DFT results

crystal	symmetry	system	functional	remark	result	experiment
AlGaIr	Pnma, orthorhombic	-	r²SCAN	-	iridium 5d occupation number per atom 8.1; occupied Ir 5d band centre relative to EF -3.27 eV; gallium 4s occupation number per atom 1.0; occupied Ga 4s band centre relative to EF -7.60 eV; gallium 4p occupation number per atom 2.2; occupied Ga 4p band centre relative to EF -4.65 eV	-
Cu2Au10Ca	P-1, triclinic	-	HSE06	-	DOS within ~0.4 eV of EF 0.229 states/eV per atom	-
SnPd2BaSb	P4/nmm, tetragonal	-	r²SCAN	-	reflectance dip wavelength 470 nm; reflectivity at the dip wavelength 21 %	-
HfZnN2	I-42d, tetragonal	-	HSE06	-	a 4.719 angstrom; unit-cell parameter c 9.750 angstrom; mass per unit volume 8.319 g/cc; average nearest-neighbor distance ⟨dNN⟩ 2.058 angstrom; minimum interatomic distance 2.051 angstrom	-
Zn35OTe27S7	P1, triclinic	-	HSEsol	-	calculated bandgap energy 1.61 eV	-
Ir3MnLa2Sb4	P-4m2, tetragonal	-	r²SCAN	-	Drude plasma energy ħΩ_p 3.40 eV; vF,rms 4.84 ×10⁵ m/s; product of electrical resistivity ρ and carrier mean free path λ 22.3 ×10⁻¹⁶ Ω m²; ωp,min 2.14 eV; largest principal value of ωp 3.87 eV; ρ0λ along the best axis 17.4 ×10⁻¹⁶ Ω m²	-
Cu5Cr2O10	P-1	-	r²SCAN	-	formation energy -1.21 eV per atom	-
Nb4BaO6	P4/mmm, tetragonal	-	r2SCAN+rVV10	-	calculated bandgap energy 0.00 eV	-
Pd7Se4	P21212, orthorhombic	-	HSE06	-	calculated bandgap energy 0.00 eV	-
Ga2ZnRh4Mn	P4/mmm, tetragonal	-	r²SCAN	metallic, and in good metals electrons carry most of the heat	bulk/shear modulus ratio 2.23; longitudinal wave velocity 5.61 km/s; transverse sound velocity 2.97 km/s; average sound speed v_avg 3.32 km/s; ΘD 416 K; minimum lattice thermal conductivity 1.1 W m-1 K-1	-
Au5Pt5Ba2	Pmmm, orthorhombic	-	r²SCAN	-	average QTAIM atomic volume of Ba 23.4 Å^3; average QTAIM atomic volume of Pt 20.6 Å^3; average QTAIM atomic volume of Au 19.5 Å^3	-
ScGaO3	R-3	holes	HSE06 + SOC	-	maximum PF/τ at room temperature 52 ×10¹⁰ W/(m K² s); maximum PF/τ at 600 K 66 ×10¹⁰ W/(m K² s); maximum PF/τ at 900 K 68 ×10¹⁰ W/(m K² s)	-
ScTaRh6	Fm-3m	-	r²SCAN	-	N(EF) including spin-orbit coupling 0.60 per eV per atom; cohesion energy calculated with SO coupling 6.04 eV per atom	-
a-Si40N40O20	-	point defect Co_Si	HSE06	this method missed its lab check in oxides; a learned potential made the glass	site-to-site standard deviation of the vertical transition level (-1 → -2) relative to the valence band maximum 0.79 eV; site-to-site standard deviation of the vertical transition level (-2 → -1) relative to the valence band maximum 0.52 eV	-
YScO3 (yttrium scandate)	Ibca, orthorhombic	Y 3d5/2 core level	HSE06	-	binding energy with respect to the top of the valence band 152.64 eV	-
AlCu17P9	I-4m2, tetragonal	-	r²SCAN	-	volume per atom 13.8 Å³ per atom	-
UNa3F8	I4/mmm, tetragonal	-	r2SCAN+U	-	minimum U–F interatomic distance 2.19 angstrom; minimum Na–F interatomic distance 2.39 angstrom	-
ReF5 (rhenium pentafluoride)	C2/c, monoclinic	-	HSE06	-	max abs(m) in Re atomic spheres 0.88 μB	-
BaSe2 (barium diselenide)	C2/c, monoclinic	at 300 kelvin	r2SCAN+rVV10	-	lattice thermal conductivity κL 1.8 W m-1 K-1; isotopically pure κph 1.8 W m-1 K-1; polycrystalline lattice thermal conductivity (100 nm grain size) 1.4 W m-1 K-1; thermal diffusivity α (lattice only) 1.5 mm²/s; CV/V 1.22 MJ/(m³ K); heat-capacity-weighted phonon–phonon linewidth in per cent of frequency 2.9	-
Ga3Cr4Zr2N3	C2/c, monoclinic	-	r²SCAN	-	zirconium 4d occupation number per atom 2.8; occupied Zr 4d band centre relative to EF -3.30 eV; chromium 3d occupation number per atom 4.8; occupied Cr 3d band centre relative to EF -2.91 eV; gallium 4s occupation number per atom 1.0; occupied Ga 4s band centre relative to EF -7.91 eV	-
Cu3NiO5	P-1	-	r2SCAN+U	-	mass per unit volume 5.73 g/cc; energy above the lowest-energy combination of other phases 33 meV/atom	-
RaSe2	C2/c, monoclinic	-	r2SCAN+rVV10 shifted to the HSE06 gap	-	long-wavelength index of refraction 2.40; ε_inf 5.78; 589 nm refractive index 2.92; Δn (long-wavelength limit) 0.691; refractive-index anisotropy at 589 nm 1.446; photon energy at which the direct absorption coefficient reaches 1 μm⁻¹ 2.02 eV	-
Pt2Ba5O9	P321, trigonal	point defect Ba_Pt, Wyckoff position 2d (1/3, 2/3, 0.9)	r2SCAN with HSE06 band edges	-	N_unpaired (q = 0) 0.00; N_unpaired (q = -1) 1; N_unpaired (q = -2) 0.00	-
Ag5RbF8	C2/m, monoclinic	-	r²SCAN	-	DOS at the Fermi level 0.37 per eV per atom	-
Ca on ZnSe(001)	-	-	r2SCAN with HSE06 band edges	this method failed a lab check: a barrier's change between two contacts on one III–V crystal; this method failed a lab check: a barrier's change between two nitrides or other such compounds on Si or Ge	Schottky barrier to the conduction band -0.23 eV; Schottky barrier to the valence band 2.53 eV	-
Sn3CaSr	Cmcm, orthorhombic	-	r²SCAN	-	interband imaginary permittivity ε″ at 3 eV 13; interband imaginary permittivity ε″ at 5 eV 5.1	-
trigonal HfS2(0001) covered by L12 NbIr3(111)	-	-	r2SCAN+rVV10 with HSE06 band edges	this method failed a lab check: a barrier's change between two metals on one substrate	Schottky barrier to the conduction band 0.24 eV; Schottky barrier to the valence band 1.61 eV	-
amorphous 84.4TiO2-15.6Bi2O3 (mol%)	-	-	r2SCAN+rVV10	a learned potential made the glass	dens. 5.52 g/cc	-
nitratine (sodium nitrate)	R-3c, rhombohedral	electrons	r2SCAN + SOC	-	Seebeck coefficient at 900 K and a carrier concentration of 1e+18 cm⁻³ -760 μV/K; Seebeck coefficient at 900 K and a carrier concentration of 1e+19 cm⁻³ -562 μV/K; Seebeck coefficient at 900 K and a carrier concentration of 1e+20 cm⁻³ -364 μV/K; Seebeck coefficient at 900 K and a carrier concentration of 1e+21 cm⁻³ -174 μV/K	-
UCu2NaI8	P-1, triclinic	-	r2SCAN+U	-	calculated bandgap energy 0.24 eV	-
Mn2SiO4 (manganese orthosilicate)	Pnma, orthorhombic	-	r2SCAN+U	-	maximum magnetic moment on an individual atom 4.26 μB; magnetization 0.00 T; lowest energy among non-FM spin configurations, referenced to FM -23 meV per magnetic atom	ordered moment = 4.33 μB (tephroite, single crystal, for Mn, 20 K, M2 site, antiferromagnetic component, in applied magnetic field, polarized neutron diffraction)
Mg2NiAu8	Immm	-	r²SCAN	-	DOS at the Fermi level 0.36 per eV per atom	-